Calculated properties

1. Cu$_{2}$ZnSiTe$_{3}$S [Cm, monoclinic], (11$\bar{1}$) facet, Cu-terminated, with Te beneath, from the bulk band edges: r2SCAN surface ionization energy 5.06 eV
2. Sr$_{3}$MgTa$_{2}$O$_{9}$ [P$\bar{3}$m1, trigonal], (0001) facet, terminated by a half-occupied layer of Mg, with SrO$_{3}$ beneath, from the bulk band edges: HSE06 surface ionization energy 4.99 eV
3. PtSnTe [Pca2$_{1}$, orthorhombic], (100) facet, 6.5 Å film: HSE06 surface ionization energy 4.50 eV
4. LiCl [F$\bar{4}$3m, cubic], (110) facet, 3.8 Å film: PBEsol surface ionization energy 7.81 eV
5. IrAsTe, (010)-oriented film, about 12 Å thick: HSE06 ionization potential 5.35 eV
6. Ba$_{2}$ZnTeO$_{6}$ [R$\bar{3}$m, rhombohedral], (10$\bar{1}$1) facet, terminated by a half-occupied layer of Te, with ZnO$_{2}$ beneath, from the bulk band edges: HSE06 surface ionization energy 6.24 eV
7. Pb$_{9}$O$_{4}$Br$_{10}$ [P4/n, tetragonal], (100) facet, Br-terminated, with Br and Pb beneath, from the bulk band edges: r²SCAN+rVV10 surface ionization energy 6.35 eV
8. RbK₂H₂F [I4/mmm], (110) surface, t_film = 11.2 Å: LDA surface ionization energy 3.84 eV
9. ScCrS$_{3}$ [P6$_{3}$22, hexagonal], (10$\bar{1}$0) facet: r2SCAN surface ionization energy 5.36 eV
10. pucherite (BiVO$_{4}$), (010) facet, terminated by 2 O, with Bi beneath, from the bulk band edges: r2SCAN surface ionization energy 7.64 eV
11. SrCa2P2 [P-3m1], (0001) surface: r2SCAN surface ionization energy 3.08 eV
12. CsBi$_{2}$Br$_{7}$ [P$\bar{1}$, triclinic], (001) facet, Br-terminated, with Br and Bi beneath, from the bulk band edges: HSE06 surface ionization energy 7.23 eV
13. CaTaO$_{2}$N [Pmc2$_{1}$, orthorhombic], (100) facet, CaO-terminated, with N beneath, from the bulk band edges: r2SCAN surface ionization energy 3.03 eV
14. In$_{4}$P$_{3}$As [P3m1, trigonal], (11$\bar{2}$0) facet, 4.2 Å film: PBEsol surface ionization energy 5.52 eV
15. wittichenite BiCu$_{3}$S$_{3}$, (011) facet, S-terminated, with Cu and S beneath, from the bulk band edges: HSE06 surface ionization energy 5.68 eV [experimental value: BiCu3S3 (P212121): surface ionisation energy = 5.18 eV (cleaned surface, slight bismuth oxide remnant, XPS)]
16. Cu2InGaO4 [P-3m1], (10-10) surface: r2SCAN surface ionization energy 5.00 eV